Calculations on Zr₅TiZn₂In₄ in I4/mmm, no. 139 with LDA (remark: doubtful: it includes the strain energy of another functional's geometry) yield an enthalpy of mixing ΔH_mix from the P4/mmm end members Zr₃ZnIn₂ and Ti₃ZnIn₂ of 7.123 meV atom⁻¹.